DFT results

At the DFT (PBEsol) level, B3PAsSb (P3m1, no. 156) shows a cell volume (Z = 1) of 85.98 Å³ and a volume per atom of 14.33 Å³.